Calculated properties

With r2SCAN+U, we obtain for BaH₂Ni₃O₁₀V₂ (space group R3̄m, No. 166) a magnetic moment of 0.00 μB/formula unit.

With r2SCAN+rVV10, we obtain for RuTa3Se8 (space group Imm2) a magnetic moment of 0.00 μB per formula unit.

Calculations on Lu₃Pt₄ (space group R3̄, No. 148) with r2SCAN yield a net moment of 0.00 μB/formula unit.

With r2SCAN+rVV10, we obtain for CdS₄SiSr (space group Ama2, No. 40) a net moment of 0.00 μB per formula unit.

Calculations on CsNaLaTaO5 (space group P4/nmm) with r2SCANh yield a magnetic moment of 0.00 μB/formula unit.

Calculations on Mn₂O₁₆P₅ (space group P2/c, No. 13) with r2SCAN+U yield a magnetic moment per formula unit of 7.00 μB.

With r2SCAN, we obtain for BaF₄Mg (space group Cmc2₁, No. 36) a magnetic moment of 0.00 μB per formula unit.

Calculations on LiAl2PS2 (space group Cmc21) with r2SCAN yield a magnetic moment of 0.00 μB/formula unit.

Calculations on Ba₇BiRh₂ (space group Cmc2₁, No. 36) with r2SCAN+rVV10 (remark: the magnetic order is undecided) yield a net moment of 0.45 μB/formula unit.

Calculations on Cr₄S₅Se (space group P1, No. 1) with r2SCAN+rVV10 (remark: the magnetic order is undecided) yield a magnetic moment of 0.00 μB/formula unit.

With r2SCAN, we obtain for ScReB4 (space group Cmmm) a net moment per formula unit of 0.00 μB.

With r2SCAN, we obtain for Na5Rh2OsO8 (space group C2/m) a net magnetic moment of 0.00 μB per formula unit.

Calculations on In₂NiPd (space group Fm3̄m, No. 225) with r2SCAN yield a net moment of 0.00 μB/formula unit.

With rMS-RPBEl, we obtain for CrMnPt₆ (space group P4/mmm, No. 123) (remark: other calculations of this phase find no net moment) a total magnetic moment of 7.0 μB per formula unit.

With r2SCAN+U, we obtain for Sr7CrTa4V4O24 (space group P2/c) (remark: the magnetic order is undecided) a net moment per formula unit of 2.0 μB.

With PBE, we obtain for O₆TiV₃ (space group R3m, No. 160) (remark: another spin order may be lower) a magnetic moment per formula unit of 0.82 μB.

With r2SCAN+rVV10, we obtain for GaSiAsO5 (space group Cmcm) a total magnetic moment of 0.00 μB/formula unit.

With vdW-DF3-opt2, we obtain for ScSiTe3 (space group R-3) a total magnetic moment of 0.00 μB per formula unit.

Calculations on BiGa2AsO6 (space group R3) with r2SCAN yield a total magnetic moment of 0.00 μB per formula unit.

Calculations on Cs2PaF7 (space group Pmmn) with r2SCAN+rVV10 yield a net moment of 0.00 μB/formula unit.

With r2SCAN, we obtain for As₄Au₁₉P₁₆PbPdTl₉ (space group Pm, No. 6) a magnetic moment of 0.00 μB/formula unit.

Calculations on Cs₃Mg₃CH₃Br₈ (space group Ama2, No. 40) with r2SCAN+rVV10 yield a magnetic moment of 0.00 μB/formula unit.

Calculations on In₃N₅Y₂ (space group Cmcm, No. 63) with r2SCAN yield a magnetic moment per formula unit of 0.00 μB.

With HSE06, we obtain for Pd6FeCoAg4 (space group I4/mmm) (remark: not the ground state) a total magnetic moment of 7.11 μB/formula unit.